{"compound": "AgCuCdGeSe4", "space_group": "I-4", "system": "Cu vacancy", "method": "r²SCAN+rVV10 with HSE06 band edges", "(0/1−) charge transition level above the VBM [eV]": 0.05, "(0/1−) charge transition level below the CBM [eV]": 0.76}
{"compound": "Sr2Nb5O9(001) (P4/mmm)/HfSiO4(110) (I4_1/amd)", "method": "r²SCAN+rVV10 with HSE06 band edges", "remark": "this method failed a lab check: a barrier's change between two metals on one substrate", "n-type Schottky barrier height [eV]": 1.43, "p-type Schottky barrier height [eV]": 5.86}
{"compound": "C8H16CuF6N4O4", "space_group": "C2/c", "method": "r²SCAN+rVV10", "energy above the convex hull [meV/atom]": 220, "E_coh per atom [eV/atom]": 4.31, "density ρ [g/cc]": 2.05}
{"compound": "Bi4PdRh", "space_group": "P4/mmm", "system": "(101) surface plane, 15.4 Å film", "method": "r²SCAN", "⟨dNN⟩ [Å]": 2.866, "film thickness measured between the outermost atomic centers [Å]": 13.58, "minimum nearest-neighbour distance [Å]": 2.812}
{"compound": "PdCo", "space_group": "Pmma", "system": "-1.5% biaxial strain in the (001) plane", "method": "DFT-LDA", "average DOS within approximately ±0.2 eV of the Fermi level [states/eV per atom]": 1.050, "mean Fermi speed [10⁵ m/s]": 2.783, "spin polarization near the Fermi level [%]": -74.53, "maximum atom-resolved spin moment [μB]": 1.818, "E_strained − E_unstrained [meV/atom]": 6.746, "avg. in-plane stress (+ = tension) [GPa]": -6.325, "measured": "unstrained PdCo (phase not stated): ordered moment 2 μB (for Co, neutron diffraction)"}
{"compound": "Ba2Sb2O2Se3", "space_group": "C2/m", "method": "r²SCAN+rVV10", "conduction-band effective mass along b [mₑ]": 0.15, "me* at 3° from the (100) plane normal [mₑ]": 2.1, "electron effective mass me* at 3° from c [mₑ]": 7.8}
{"compound": "Ba2InSbO", "space_group": "P21/m", "system": "at 300 K", "method": "r²SCAN+rVV10", "median velocity of phonons carrying heat along the best-conducting direction [km/s]": 1.4, "median phonon scattering time for heat-carrying modes in the direction of best heat conduction [ps]": 11}
{"compound": "Ga3Pu", "space_group": "R-3m", "method": "r²SCAN", "C11 [GPa]": 122, "C12 [GPa]": 45.7, "C13 [GPa]": 49.4, "C33 [GPa]": 145, "C44 [GPa]": 55.5, "C14 [GPa]": 3.3}
{"compound": "VMn3Te8", "space_group": "R-3m", "method": "r²SCAN+rVV10", "remark": "metallic, and in good metals electrons carry most of the heat", "Pugh's ductility index (B/G)": 2.30, "longitudinal sound velocity [km/s]": 2.81, "S-wave velocity VS [km/s]": 1.47, "mean acoustic wave velocity [km/s]": 1.65, "characteristic Debye temperature Θ [K]": 164, "κ_min [W/m·K]": 0.36}
{"compound": "RbAu4In6", "space_group": "P-6m2", "method": "r²SCAN", "remark": "metallic, and in good metals electrons carry most of the heat", "Pugh's ductility index (B/G)": 2.73, "longitudinal sound velocity [km/s]": 3.08, "S-wave velocity VS [km/s]": 1.53, "mean acoustic wave velocity [km/s]": 1.71, "characteristic Debye temperature Θ [K]": 178, "κ_min [W/m·K]": 0.41}
{"compound": "Ru2Mn21C6", "space_group": "Fm-3m", "method": "r²SCAN", "formation energy per atom [eV/atom]": 0.0}
{"compound": "BiCaO2At", "space_group": "I4mm", "method": "r²SCAN", "astatine 6p occupation number per atom": 5.6, "occupied At 6p band center relative to the valence band maximum [eV]": -1.64}
{"compound": "RbLi2PaBr8", "space_group": "C2/m", "method": "r²SCAN+rVV10 shifted to the HSE06 gap", "calculated absorption threshold measured from the band-gap energy [eV]": 0.26, "threshold energy for direct absorption of 10 per micrometer [eV]": 3.95, "direct absorption coefficient at 589 nm [per μm]": 0.00, "ideal solar conversion efficiency of a 0.5 micron thick PV cell without phonon-assisted absorption [%]": 7.3}
{"compound": "Co2Zr2Si", "space_group": "Cmmm", "method": "r²SCAN+SOC", "mL(Co) with spins along the c direction [μB]": 0.040, "Co orbital moment for magnetization along the b axis [μB]": 0.040}
{"compound": "Mo2Sr3N6", "space_group": "Imm2", "method": "r²SCAN", "vibrational Helmholtz energy A_vib at 50 K [meV/atom]": 63, "vibrational Helmholtz energy A_vib at 100 K [meV/atom]": 61, "vibrational Helmholtz energy A_vib at 200 K [meV/atom]": 49, "vibrational Helmholtz energy A_vib at 298 K [meV/atom]": 29, "vibrational Helmholtz energy A_vib at 600 K [meV/atom]": -68, "vibrational Helmholtz energy A_vib at 1000 K [meV/atom]": -252}
{"compound": "KNiAl2(PO4)3·2H2O", "space_group": "C2/c", "method": "r²SCAN+U", "square root of the a-axis mean-square displacement of Al at 298 K [Å]": 0.072, "u_rms(Al) along b at 298 K [Å]": 0.067, "rms thermal displacement of Al atoms parallel to c at 298 K [Å]": 0.068, "square root of the a-axis mean-square displacement of H at 298 K [Å]": 0.185, "u_rms(H) along b at 298 K [Å]": 0.158, "rms thermal displacement of H atoms parallel to c at 298 K [Å]": 0.178}
{"compound": "Al6Zn2Co", "space_group": "P-62m", "method": "SCAN", "formation energy per atom [eV/atom]": -0.2}
{"compound": "Ni2Si(101) (Pnma)/BN(0001) (P6_3/mmc)", "method": "r²SCAN+rVV10 with HSE06 band edges", "remark": "this method failed a lab check: a barrier's change between two metals on one substrate", "n-type Schottky barrier height [eV]": 2.53, "p-type Schottky barrier height [eV]": 2.99}
{"compound": "Fe5TcHf6", "space_group": "Immm", "method": "PBEsol+DMFT at 600 K with a fixed double counting", "DMFT magnetic-ion character of the band-edge states (lesser of the two edge values, 0 if there is no gap or a broad band defines it) [%]": 0.00}
{"compound": "Ra3Te2Se", "space_group": "P-3m1", "method": "r²SCAN+rVV10", "nearest-neighbour bond length d(Ra–Se) [Å]": 3.45, "nearest-neighbour bond length d(Ra–Te) [Å]": 3.58}
{"compound": "C16H20N6O8Zn", "space_group": "P-1", "method": "r²SCAN+rVV10", "principal component of the electric field gradient at the zinc site [×10²¹ V/m²]": -4.12, "quadrupole asymmetry parameter for zinc": 0.49, "Zn quadrupolar coupling constant CQ (absolute value) [MHz]": 12.2, "frequency of the uppermost Zn NQR line [MHz]": 3.50}
{"compound": "LaNiSi2", "space_group": "Cmcm", "method": "r²SCAN", "modulus of rigidity (G) [GPa]": 71, "Young modulus [GPa]": 177}
{"compound": "ThBr3Cl", "space_group": "C2/m", "method": "r²SCAN", "electronic band gap at the r2SCAN level without SOC [eV]": 3.55}
{"compound": "Ti2I3Br3", "space_group": "P-62m", "method": "HSE", "maximum absolute local magnetic moment on Ti (atomic-sphere integration) [μB]": 0.80}
{"compound": "1L-PtSeTe/1L-WSi2N4", "method": "r²SCAN+rVV10 with HSE06 band edges", "conduction band lineup (PtSeTe measured from WSi2N4) [eV]": -0.661}
{"compound": "Sn3SeTe2", "space_group": "P-3m1", "system": "+1% uniaxial strain along [0001]", "method": "GGA-PBEsol", "cell volume per atom [Å^3/atom]": 30}
{"compound": "fluorite-type Al2Pt", "method": "GGA-PBEsol", "bulk modulus K [GPa]": 140}
{"compound": "3C-SiC", "space_group": "F-43m", "system": "B(Si)–Vac(Si) center", "method": "HSE", "remark": "B_Si–v_Si can rearrange into a lower defect; v_Si can rearrange into a lower defect", "association energy for n-type limit, EF = Ec (> 0 is attractive) [eV]": -0.26}
{"compound": "Ti(PO4)F", "space_group": "C2/c", "system": "holes", "method": "HSE06+SOC", "thermopower S with 1e+18 carriers/cm³ at 600 K [uV/K]": 818, "thermopower S with 1e+19 carriers/cm³ at 600 K [uV/K]": 619, "thermopower S with 1e+20 carriers/cm³ at 600 K [uV/K]": 421, "thermopower S with 1e+21 carriers/cm³ at 600 K [uV/K]": 224}
{"compound": "ScNi3CuB", "space_group": "P6/mmm", "method": "r²SCAN", "scandium 3d occupation number per atom": 1.8, "centroid of the occupied Sc 3d PDOS (EF = 0) [eV]": -2.59, "nickel 3d occupation number per atom": 8.8, "centroid of the occupied Ni 3d PDOS (EF = 0) [eV]": -2.41, "copper 3d occupation number per atom": 9.7, "centroid of the occupied Cu 3d PDOS (EF = 0) [eV]": -3.20}
{"compound": "Sr2LiGe3", "space_group": "Fmmm", "method": "r²SCAN", "C44 [GPa]": 30.1, "C55 [GPa]": 40.5, "C66 [GPa]": 28.1}
{"compound": "Pd3CrSr2As4", "space_group": "P-4m2", "method": "r²SCAN", "C11 [GPa]": 122, "C12 [GPa]": 56.1, "C13 [GPa]": 77.0, "C33 [GPa]": 126, "C44 [GPa]": 36.5, "C66 [GPa]": 20.0}